First-principles data

Within r²SCAN, YEuSi2O7 (space group C2) is found to have a Eu magnetic moment of 5.94 μB. Y6MnGa2 (space group P-62m) was studied in r²SCAN, where its Mn magnetic moment equals 3.97 μB and its Ga magnetic moment equals 0.07 μB. GaFe5Sc2B2 (space group P4/mbm) was studied in r²SCAN, where its Sc magnetic moment equals -0.38 μB, its Ga magnetic moment equals -0.07 μB and its B magnetic moment equals -0.18 μB. Within r²SCAN, LiCmP4O12 (space group C2/c) is found to have a Cm local moment m_Cm of 6.48 μB. Within r²SCAN, TiNi14Cu (space group P4/mmm) is found to have a Ti magnetic moment of -0.26 μB. IrSc3Na3O8 (space group R-3m) was studied in r²SCAN, where its Ir magnetic moment equals 0.49 μB. PtRuCrMo (space group Pmmm) was studied in r²SCAN, where its Mo magnetic moment equals -0.65 μB, its Cr magnetic moment equals 2.47 μB, its Ru magnetic moment equals -0.17 μB and its Pt magnetic moment equals -0.06 μB. Within r²SCAN, LiNpClF4 (space group C2/m) is found to have a Np magnetic moment of 2.53 μB. Li4Zn2F9 (space group P-3c1) was studied in r²SCAN, where its Zn magnetic moment equals 0.15 μB. Within r²SCAN, RuCeH4 (space group Cmcm) is found to have a Ce magnetic moment of 0.99 μB. Within r²SCAN, Np2Cs5F12 (space group C2/m) is found to have a Np magnetic moment of 3.03 μB. Within r2SCAN+U, NiYSrO4 (space group I4mm) is found to have a Ni magnetic moment of 1.14 μB. Within r²SCAN, Cr8Nb3Ti (space group P3m1) is found to have a Ti magnetic moment of 0.07 μB. Within r2SCAN+U, CrNa3F6 (space group P21/c) is found to have a Cr magnetic moment of 2.41 μB. Within r²SCAN, MgSc3C (space group Pm-3m) is found to have a Sc magnetic moment of 0.10 μB, a Mg magnetic moment of 0.15 μB and a C magnetic moment of -0.04 μB. PuLa2O6 (space group Immm) was studied in r2SCAN+U, where its Pu magnetic moment equals 2.32 μB. Within r2SCAN+U+rVV10, PdCo2KCl8 (space group P-1) is found to have a Co magnetic moment of 2.53 μB and a Pd magnetic moment of -0.52 μB. RhFe2 (space group I4/mmm) was studied in r²SCAN, where its Fe magnetic moment equals 3.14 μB and its Rh magnetic moment equals 1.02 μB. NaGdCu2F8 (space group I422) was studied in r2SCAN+U, where its Gd magnetic moment equals 6.87 μB, its Cu magnetic moment equals -0.80 μB and its F magnetic moment equals -0.05 μB. Within r²SCAN, IrFeNb (space group Imma) is found to have a Nb magnetic moment of -0.33 μB, a Fe magnetic moment of 2.68 μB and an Ir magnetic moment of 0.14 μB. Within r2SCAN+U, FeFr2F6 (space group I4/mmm) is found to have a Fe magnetic moment of 3.27 μB. Na4PuO4(OH)3·2H2O (space group P-1) was studied in r2SCAN+U, where its Pu magnetic moment equals 1.01 μB. Within r2SCAN+rVV10, Li3Ce3USe8 (space group R-3m) is found to have a Ce magnetic moment of 1.00 μB and a U magnetic moment of 1.98 μB. Within r²SCAN, CoFeS4 (space group P21/c) is found to have a Co magnetic moment of 1.10 μB and a Fe magnetic moment of -0.09 μB.